We ran DFT (PBEsol) on hexagonal MgAl$_{5}$ (P$\bar{6}$2m) and found that its Drude plasma energy (mean over directions) is 10.70 eV, its Drude plasma energy (in the basal plane) is 10.56 eV, its Drude plasma energy (along c) is 10.98 eV, its resistivity times mean free path, ρλ (mean over directions) is 5.967 10⁻¹⁶ Ω m², its resistivity times mean free path, ρλ (in the basal plane) is 6.208 10⁻¹⁶ Ω m² and its resistivity times mean free path, ρλ (along c) is 5.538 10⁻¹⁶ Ω m².